First-principles data

Q: What does HSE06+D3 give for RhPd4HgCd4 intermetallic [R3m]?
A: The net moment m per formula unit is 0.00 μ_B.

Task: estimate the PBEsol+SOC result for MgFeO2 (magnesium iron oxide) [P4/mmm] (remark: another spin order may be lower).
Answer: net moment m per formula unit 3.99 μ_B